Calculated properties

tetragonal Co5NiTi in P4/mmm, No. 123 was studied in r2SCAN (remark: doubtful), where its E_f equals 0.16 eV atom⁻¹.
rhombohedral In7O12Sc in R-3, No. 148 was studied in r2SCAN, where its E_f equals -2.08 eV atom⁻¹.
Within r2SCAN, monoclinic Ga6InP4Sb3 in Cm, No. 8 is found to have an E_f of -0.32 eV atom⁻¹.
Within r2SCAN+U+rVV10, monoclinic Br9NaRb3V2 in C2/m, No. 12 is found to have an E_f of -1.54 eV atom⁻¹.
Within r2SCAN, tetragonal Fe5GaZn2 in I4/mmm, No. 139 is found to have an E_f of -0.06 eV atom⁻¹.
cubic CuSbSr2 in Fm-3m, No. 225 was studied in PBEsol, where its E_f equals -0.53 eV atom⁻¹.
trigonal BaCd2LaZn2 in P-3m1, No. 164 was studied in r2SCAN+SOC, where its E_f equals -0.35 eV atom⁻¹.
Within r2SCAN+rVV10, Rb2ErPuTe4 in P2/m is found to have an E_f of -1.54 eV atom⁻¹.